Simulation summary

3C-silicon carbide, Cl_C center | r²SCAN with HSE06 band edges (remark: further charges may be stable) | no-phonon line energy for hole trapping by the defect in charge state +2: 1.45 eV | average vibrational quantum for hole capture by a center of charge +2: 77 meV
TlHCl (I4/mmm) | WC | c44: -0.39 GPa
Cu₂CdSiTe₂Se₂ (Fmm2), P_Si center, at the chemical potential limit most favorable to the defect | r²SCAN+rVV10 with HSE06 band edges | ΔH_f (E_F = E_VBM + E_g/2): 1.58 eV
Mn2CoGe (P4/mmm) | rVV10 | density of electronic states g(E) within roughly 0.2 eV on either side of the Fermi level: 0.788 states/eV per atom | Fermi-surface average of v_F: 2.150 10⁵ m/s | near-E_F spin polarization: -33.12 % | VRH shear modulus G: 92.85 GPa | Hill-averaged Young's modulus: 237.8 GPa | c11: 256.8 GPa
AgTaO3 (R-3) | r²SCAN | V_zz at the O nucleus: 1.65 ×10²¹ V/m² | quadrupole asymmetry parameter for oxygen: 0.53 | abs(C_Q) for O: 1.02 MHz | frequency of the uppermost O NQR line: 0.292 MHz
Sc₂ZrNiCu₂Al₃ (Amm2) | r²SCAN | C11: 137 GPa | C12: 103 GPa | C13: 108 GPa | C22: 183 GPa | C23: 65.8 GPa | C33: 183 GPa
Ni₁₂Pt₃Cu (P4/mmm) | r²SCAN | bulk resistivity times mean free path along the axis where the product is largest: 11.6 ×10⁻¹⁶ Ω m² | current spin polarisation P: 47 %
Na₂TlTiBr₆ (P1) | r²SCAN+U+rVV10 shifted to the HSE06 gap | long-wavelength refractive index: 1.92 | electronic contribution to the dielectric constant: 3.68 | real refractive index (589 nm): 2.00 | Δn(λ → ∞): 0.023 | optical anisotropy Δn (589 nm): 0.034 | photon energy hν at the 1 per micron onset of direct absorption: 2.65 eV
CoIrTe₄ (P2/m) | r²SCAN+rVV10 | partial DOS of Co 3d states at E_F per eV and Co atom: 0.54 | partial DOS of Ir 5d states at E_F per eV and Ir atom: 0.41 | partial DOS of Te 5s states at E_F per eV and Te atom: 0.012 | partial DOS of Te 5p states at E_F per eV and Te atom: 0.49
C14H20O2 (P21/c) | r²SCAN + SOC | energy separation of the spin-split valence bands: 0.00 meV | valence-band spin-splitting coefficient α: 0.00 eV Å | energy separation of the spin-split conduction bands: 0.00 meV | conduction-band spin-splitting coefficient α: 0.00 eV Å
Ag3ReCl8 (C222) | r²SCAN+rVV10 | mean atomic volume: 24.6 A^3/atom
Ti₆AlSn (P-6m2), superlattice period 1 + 1 | GGA-PBEsol | density of electronic states g(E) within roughly 0.4 eV on either side of the Fermi level: 1.108 states/eV per atom | VRH shear modulus G: 36.61 GPa | Hill-averaged Young's modulus: 100.0 GPa | ω_max(Γ) of the simulation cell: 289.8 cm^-1 | VRH Poisson's ratio: 0.366 | longitudinal sound velocity v_l (polycrystalline): 5.688 km s⁻¹
thallium tetrathiophosphate (Pnma) | revTPSS | calculated direct band gap: 2.05 eV; vs experimental value: band gap 2.0 eV (from S K emission and absorption edges, error 0.2 eV, X-ray emission and absorption)
MgZn₅Te₆ (P3m1) | PBEsol+U | conduction-band effective mass: 0.12 m₀
BaMgPd₂ (R-3m) | r²SCAN (remark: metallic, and in good metals electrons carry most of the heat) | Pugh ratio (K/G): 2.03 | longitudinal wave speed c_L: 3.41 km s⁻¹ | shear wave velocity: 1.86 km s⁻¹ | mean sound velocity v_m: 2.08 km s⁻¹ | Debye characteristic temperature: 211 K | glass limit of κ_lat: 0.46 W m⁻¹ K⁻¹
Ag(001) on Sr-ended SrHfO3(101) (orthorhombic perovskite structure) | r²SCAN+rVV10 (remark: this method failed a lab check: a work of adhesion's change between two substrates) | interface separation energy: 0.82 J/m^2 | effective work of adhesion min(W_sep, 2γ_metal): 0.82 J/m^2 | wetting angle θ: 112 deg